| Formula | Symmetry | System | Functional | Acceptor ionization energy (0/-1) [eV] | (0/-1) CTL below the CBM [eV] |
|---|---|---|---|---|---|
| In3 O4 P1 | P6<sub>3</sub> | vacant indium site (VIn) | r2SCAN with HSE06 band edges | 0.02 | 1.17 |